TlCaIO6 (P-31c) | DFT-r2SCAN | average Bader volume of Tl: 16.0 Å^3 | average Bader volume of Ca: 12.6 Å^3 | average Bader volume of I: 8.4 Å^3 | average Bader volume of O: 14.8 Å^3
intermetallic MoRhIr6 (P-6m2) | DFT-r2SCAN | average Bader volume of Mo: 11.6 Å^3 | average Bader volume of Rh: 12.8 Å^3 | average Bader volume of Ir: 15.0 Å^3
Cs2PuBr2Cl4 (I4/mmm) | r²SCAN+U | average Bader volume of Cs: 39.8 Å^3 | average Bader volume of Pu: 18.1 Å^3 | average Bader volume of Br: 40.4 Å^3 | average Bader volume of Cl: 35.1 Å^3
MnSAt (Pmmn) | r²SCAN+rVV10 | average Bader volume of Mn: 10.9 Å^3 | average Bader volume of S: 24.5 Å^3 | average Bader volume of At: 45.5 Å^3
intermetallic Ni2AgAl3 (P4/mmm) | DFT-r2SCAN | average Bader volume of Ni: 18.6 Å^3 | average Bader volume of Ag: 20.1 Å^3 | average Bader volume of Al: 7.3 Å^3
PdPt2Cu2 (Cmmm) | DFT-r2SCAN | average Bader volume of Pd: 15.4 Å^3 | average Bader volume of Pt: 16.9 Å^3 | average Bader volume of Cu: 10.5 Å^3
intermetallic MgZr2Pt2 (P4/mbm) | DFT-r2SCAN | average Bader volume of Mg: 8.3 Å^3 | average Bader volume of Zr: 14.6 Å^3 | average Bader volume of Pt: 29.7 Å^3
La6PTe3S2 (C2/m) | r²SCAN+rVV10 | average Bader volume of La: 23.7 Å^3 | average Bader volume of P: 32.1 Å^3 | average Bader volume of Te: 41.5 Å^3 | average Bader volume of S: 28.9 Å^3